First-principles data

With r2SCAN, we obtain for Mn3PaO6 in P1 a conventional cell volume (10 atoms) of 121.8 Å³.
Calculations on Ba₂GeSe₄ in #11 with r2SCAN+rVV10 yield a cell volume V (Z = 2) of 429.5 Å³.
Calculations on AlCu in #123 with r2SCAN+SOC yield a volume of the unit cell of 25.99 Å³ and a number of formula units Z of 1.
Calculations on Mg3Pt6CoNi2 in C2/m with HSE06 (remark: doubtful) yield a cell volume V (Z = 2) of 348.4 Å³ and a volume per atom of 14.52 Å³.